Computed values

RbLi4NbO5 (P-1) by r²SCAN => mean Bader charge (Rb) 0.83 e, mean Bader charge (Li) 0.88 e, mean Bader charge (Nb) 2.78 e, mean Bader charge (O) -1.43 e
tetragonal FePd4Au3 (P4/mmm) by r²SCAN => absorption of a small sphere in water (400 to 700 nm) 18 μm²/μm³, absorption of a small sphere in water (700 to 1350 nm) 4.2 μm²/μm³
tetragonal MgGeP2 (I-42d) by r²SCAN => density 3.000 g/cm³, mean distance to the nearest neighbour 2.382 Å, lattice constant a 5.757 Å, lattice constant c 10.62 Å, mean distance from the Mg site to its 4 nearest neighbours 2.536 Å; vs lab value: MgGeP2 (sphalerite, F-43m): density 2.92 g/cm³ (298 K, X-ray)
triclinic Y2CuGe4O12 (P-1), temperature: 600 K by r²SCAN => median free path (heat carriers) 9.0 nm, median speed (heat carriers) 2.8 km/s, median lifetime (heat carriers) 2.9 ps
cubic Y4GeTe3 (Pm-3m) by r²SCAN => density 5.93 g/cm³, energy above competing phases 74 meV/atom, cohesive energy 4.85 eV/atom, states at Fermi level 0.33 per eV per atom
NdNi2P2 (I4/mmm) by r²SCAN => interband ε2 (3 eV) 10, interband ε2 (5 eV) 9.1
cubic Fr2RbCrF6 (Fm-3m) by r2SCAN+U => formation energy -3.10 eV per atom
monoclinic Y4Nb2Zn3C3 (C2/c) by r²SCAN => resistivity times mean free path along worst axis 50.7 ×10⁻¹⁶ Ω m²
Ta3VCr7Al (P3m1) by r²SCAN => interband ε2 (3 eV) 23, interband ε2 (5 eV) 12
rhombohedral CsZn2ScBr8 (R-3) by r2SCAN+rVV10 => energy above hull 39 meV/atom, cohesive energy 3.18 eV/atom, density 4.33 g/cm³
hexagonal Zr3Ni2PtAl3 (P-62m) by r²SCAN => states at the Fermi level per eV per atom of its element (Zr 4d) 1.08, states at the Fermi level per eV per atom of its element (Ni 3d) 0.59, states at the Fermi level per eV per atom of its element (Pt 5d) 0.17, states at the Fermi level per eV per atom of its element (Al 3p) 0.50
Hf3BN (R3m) by MACE-MPA-0 (machine-learned potential) => formation energy -0.92 eV per atom
ErSiS (P3m1) by r²SCAN => volume 20.4 Å³ per atom
tetragonal MnPd15Sb4 (P4/mmm) by r²SCAN => electrons per atom (filled shells, Mn 3d) 5.4, band centre from the Fermi level (filled shells, Mn 3d) -3.18 eV, electrons per atom (filled shells, Pd 4d) 9.4, band centre from the Fermi level (filled shells, Pd 4d) -3.06 eV, electrons per atom (filled shells, Sb 5s) 1.6, band centre from the Fermi level (filled shells, Sb 5s) -10.11 eV
cubic Mg2HfO4 (Fd-3m), temperature: 300 K by r²SCAN => cubic forces at classical thermal displacements percent of harmonic 16, four phonon percent of heat carrying phonons scattering 3, tunnelling percent of conductivity 4
C13H12Cl3N3Zn (P-1) by r2SCAN+rVV10 => electrons per atom (filled shells, C 2p) 2.7, band centre from the valence band top (filled shells, C 2p) -5.36 eV, electrons per atom (filled shells, Cl 3p) 5.7, band centre from the valence band top (filled shells, Cl 3p) -2.26 eV
monoclinic C15H14N2O3 (C2/c) by r2SCAN+rVV10 shifted to the HSE06 gap => refractive index at 589 nm (at 47° from a) 1.54, refractive index at 589 nm (along b) 1.92, refractive index at 589 nm (at 34° from c) 1.93
orthorhombic BaNb2O6 (Pmma), (001)-oriented surface, terminated by half a plane of O over O, from the bulk band edges by HSE06 => surface ionization energy 7.65 eV
Ho4Ni2InGe4 (C2/m) by r²SCAN => bulk modulus 99 GPa
trigonal Mg2ZrN2 (P-3m1) by r2SCAN+rVV10 => states at the Fermi level 0.24 per eV per atom
rhombohedral NaBiSe2 (R-3m), in the NaErSe2 lattice by PET-OMat-S (machine-learned potential) => lowest optical phonon at the zone centre (negative if imaginary) 84.01 cm⁻¹
tetragonal U6Mn (I4/mcm) by r²SCAN => mean Bader charge (U) 0.11 e, mean Bader charge (Mn) -0.66 e
Ru2CoPtNi2 (P4mm), on the lattice of Fe2CoPtNi2 by LDA => theoretical band gap 0.00 eV
rhombohedral Ca2GeI6 (R-3m) by rVV10 => lowest optical phonon at the zone centre (negative if imaginary) 16.60 cm⁻¹